Calculated properties

At the PBEsol level, Ag$_3$YSi$_2$ in P6/mmm shows a volume of the unit cell of 108.8 Å³ and a number of atoms in the cell of 6. According to HSE06, TiSi2O6 in C2 has a unit cell volume of 267.8 Å³ and a number of formula units Z of 2. According to r²SCAN, Pd$_4$Ho$_3$Ge$_4$ in Immm has a volume of the unit cell (Z = 2) of 404.6 Å³ and a volume per atom of 18.39 Å³. According to BEEF-vdW, MoB$_2$ in Pmmn has a volume of the conventional unit cell of 57.50 Å³ and a number of atoms in the cell of 6. At the PBEsol level, V$_2$Ti$_3$N$_5$ in R$\bar{3}$m shows a cell volume (hexagonal axes) of 268.6 Å³, a number of atoms in the cell of 30 and a volume per atom of 8.953 Å³. At the PBEsol level, GaNb$_{15}$ in Pm$\bar{3}$m shows a cell volume V of 277.1 Å³, a number of formula units Z of 1 and a volume per atom of 17.32 Å³. At the MACE-MPA-0 (machine-learned potential) level, luzonite Ga$_3$AlAs$_4$ in P$\bar{4}$3m shows a conventional cell volume (8 atoms) of 188.8 Å³. At the r²SCAN level, MoTiN$_2$ in P$\bar{6}$m2 shows a cell volume of 45.39 Å³ and a number of atoms in the cell of 4. At the r²SCAN level, SnCoCuAg in Pmmm shows a unit cell volume of 59.02 Å³ and a number of formula units Z of 1. According to r²SCAN, PbSiO$_4$ in C222$_1$ has a unit cell volume of 354.6 Å³ and a number of formula units Z of 4. At the r²SCAN+rVV10 level, RhZn3As3 in R-3 shows a volume of the conventional unit cell (hexagonal axes) of 694.3 Å³ and a number of formula units Z of 6. At the r²SCAN level, In$_3$ScN$_4$ in Cm shows a cell volume V (16 atoms) of 244.8 Å³. According to PBEsol, SrBiSbSnO6 in R3 has a unit-cell volume (hexagonal axes) of 464.7 Å³, a number of formula units Z of 3 and a volume per atom of 15.49 Å³. According to optB86b-vdW, SnCdAgNaO$_4$ in I$\bar{4}$ has a unit cell volume of 260.3 Å³ and a number of formula units Z of 2. At the PBEsol level, SnMg$_7$ in Fm$\bar{3}$m shows a unit-cell volume of 718.6 Å³, a number of atoms in the cell of 32 and a volume per atom of 22.46 Å³. At the r²SCAN level, Ba3LaAlGeO8 in Pc shows a unit cell volume (28 atoms) of 453.0 Å³. At the LDA level, TaTiC2 in P4/mmm shows a volume of the conventional unit cell of 41.02 Å³ and a number of atoms in the cell of 4. According to r²SCAN-L, W$_2$Ta$_3$ in I4/mmm has a unit-cell volume of 172.3 Å³, a number of formula units Z of 2 and a volume per atom of 17.23 Å³. According to r²SCAN, Co$_3$U$_2$Si in P6$_3$/mmc has a unit cell volume of 168.8 Å³ and a number of formula units Z of 2. At the r²SCAN level, ZrAg5 in P4/mmm shows a volume of the conventional unit cell (6 atoms) of 108.5 Å³. According to PBEsol, Ti$_2$VSi$_2$C$_5$ in P3m1 has a volume of the conventional unit cell (10 atoms) of 115.1 Å³. According to rVV10, CdNbI$_4$ in C2/m (remark: doubtful: the cells may be in different spin or electronic states, so their differences needn't come from the stated change) has a cell volume V of 416.3 Å³ and a number of formula units Z of 2. According to rev-vdW-DF2, Cu$_4$RhTa in F$\bar{4}$3m has a volume of the unit cell of 305.8 Å³ and a number of formula units Z of 4. According to PBEsol, AlGaN2 in P3m1 has a conventional cell volume of 43.72 Å³ and a number of formula units Z of 1.